First-principles data

Task: estimate the r2SCAN result for ordered AgTe₀.₂₅S₁.₇₅ [#1].
Answer: effective mass of electrons 0.53 m₀

Q: What does HSE06+D3(BJ) give for GaOBr [#59]?
A: The effective mass of electrons is 0.28 m₀.

Task: estimate the r2SCAN result for Rb₂CeW₃O₁₂ [#166].
Answer: effective mass of electrons 13.00 m₀

Q: What does r2SCAN+rVV10 give for TlRhBr₆ [#12]?
A: The effective mass of electrons is 1.30 m₀.

Task: estimate the r2SCAN+rVV10 result for C₁₃H₁₃NOS [#4].
Answer: effective mass of electrons 14.00 m₀

Task: estimate the PBEsol result for MgHfF₆ [#12].
Answer: effective mass of electrons 0.61 m₀

Task: estimate the r2SCAN result for CaAl₂GeO₆ [#148].
Answer: effective mass of electrons 0.47 m₀

Task: estimate the r2SCAN+rVV10 result for K₂CaZn₂Se₄ [#12].
Answer: effective mass of electrons 0.26 m₀

Q: What does r2SCAN give for AuAlS₂ [#15]?
A: The effective mass of electrons is 0.28 m₀.

Task: estimate the r2SCAN+rVV10 result for C₁₆H₁₄FeN₆S₄ [#2].
Answer: effective mass of electrons 4.20 m₀

Q: What does r2SCAN+D3(BJ) give for Sc6ZnGeN8 [P-42m]?
A: The effective mass of electrons is 0.46 m₀.

Task: estimate the r2SCAN result for BaNb₂O₆ [#51] (+1.6% equibiaxial strain in (010), other strain components zero) (remark: doubtful: the result may have an error that comes from the set-up or the analysis).
Answer: effective mass of electrons 0.65 m₀

Task: estimate the PBEsol+D3 result for Na2InBO4 [I-4].
Answer: effective mass of electrons 0.41 m₀

Q: What does r2SCAN give for Ca₅Al₂As₆ [#55]?
A: The effective mass of electrons is 0.42 m₀.

Task: estimate the TASK result for Al3As2Sb [P31m].
Answer: effective mass of electrons 0.18 m₀

Task: estimate the r2SCAN result for PbPdP₂O₇ [#62].
Answer: effective mass of electrons 4.40 m₀

Task: estimate the r2SCAN result for BeF2 [P6222].
Answer: effective mass of electrons 0.68 m₀

Task: estimate the r2SCAN+U result for Ba₂LaFeO₆ [#225].
Answer: effective mass of electrons 1.20 m₀

Task: estimate the HSE06 result for Rb₂SrCr₂O₈ [#166].
Answer: effective mass of electrons 2.58 m₀

Q: What does r2SCAN+rVV10 give for KZrCl₁₄ [#1]?
A: The effective mass of electrons is 35.00 m₀.

Task: estimate the r2SCAN+D3(BJ) result for GaPSe₄ [#112].
Answer: effective mass of electrons 0.74 m₀

Q: What does r2SCAN give for Na₂Cu(CO₃)(PO₄) [#11]?
A: The effective mass of electrons is 8.50 m₀.

Q: What does r2SCAN give for CeThN₃H [#156]?
A: The effective mass of electrons is 14.00 m₀.

Task: estimate the r2SCAN+U+rVV10 result for Rb₂MnBr₅ [#107].
Answer: effective mass of electrons 2.60 m₀